First-principles data

| crystal | symmetry | theory | birefringence | refractive index | observed |
|---|---|---|---|---|---|
| KLuW2O8 | C2/c | r2SCAN, of the electrons alone, at long wavelengths | 0.085 | 2.035 | refractive index = 2.03 (monoclinic I2/c, at 1000 nm, middle principal value) |
| ordered BaZr0.125Ti0.875O3 | I4mm | r2SCANh, of the electrons alone, at long wavelengths | 0.096 | 2.240 | - |